Computed values

Compound, Symmetry, Method, Shortest wavelength with anomalous dispersion in a waveguide [nm]
LaB3O6, Cc, "MPB, on r²SCAN with the gap of HSE06", 513
AlSiS3, P-31m, "MPB, on r²SCAN+rVV10 with the gap of HSE06", 628